Task: estimate the r2SCAN+rVV10 result for orthorhombic CsBeCrSe3 (Cmcm, #63).
Answer: isochoric specific heat at 298 K 0.316 J/(g K)

Task: estimate the r2SCAN-L result for trigonal CaMg5As4 (P-3m1, #164).
Answer: volume 22 Å³ per atom

Q: What does r2SCAN+rVV10 give for tetragonal KInSnCl4 (I4mm, #107)?
A: The calculated least direct gap is 1.75 eV and the calculated band gap with spin-orbit coupling is 1.56 eV.

Task: estimate the r2SCAN result for Y3Pd12Sn (P4/mmm).
Answer: mean Bader basin volume (Y) 13.2 Å³, mean Bader basin volume (Pd) 17.9 Å³ and mean Bader basin volume (Sn) 15.5 Å³

Q: What does r2SCAN give for Ti2GeSi (P21/m)?
A: The field gradient Vzz (Ge) is -5.39 ×10²¹ V/m², the field gradient's asymmetry (Ge) is 0.98, the quadrupole coupling size (Ge) is 25.5 MHz, the highest NQR line (Ge) is 3.90 MHz, the field gradient Vzz (Si) is -1.31 ×10²¹ V/m² and the field gradient's asymmetry (Si) is 0.22.

Task: estimate the r2SCAN+SOC result for tetragonal ScCo2In (P4/mmm, #123).
Answer: density of states within about 0.4 eV of the Fermi level 0.440 states/eV per atom

Q: What does r2SCAN+U give for monoclinic sodium titanium(III) diphosphate (P2_1/c, #14) (remark: without LO-TO splitting)?
A: The highest zone-center phonon frequency is 1251 cm⁻¹.

Task: estimate the HSE06 result for monoclinic Tl4O3 (P2_1/m, #11).
Answer: calculated least direct gap 1.54 eV, calculated band gap with spin-orbit coupling 1.20 eV and calculated least direct gap with spin-orbit coupling 1.48 eV

Task: estimate the r2SCAN result for monoclinic Ba2ZnSn (P2_1/m, #11).
Answer: wavelength (dip in reflectance) 570 nm and reflectance (dip in reflectance) 41 %

Q: What does r2SCAN give for the (0001) surface of CrAs (P63/mmc) (ending in half a plane of As over Cr)?
A: The work function is 5.1 eV.

Task: estimate the r2SCAN+rVV10 result for trigonal Ba3(SH)4S (P-3m1, #164).
Answer: energy above hull 83 meV/atom, cohesive energy 3.89 eV/atom and density 3.04 g/cm³

Task: estimate the PET-OMAD-S (machine-learned potential) result for orthorhombic Na3TaS2Se2 (Fmm2, #42).
Answer: lowest optical phonon at the zone centre (negative if imaginary) 54.48 cm⁻¹